r2SCAN predicts that AcAl3 (Cmcm) (elements: metals) has an energy of the cheapest swap of two unlike atoms of 3.82 eV.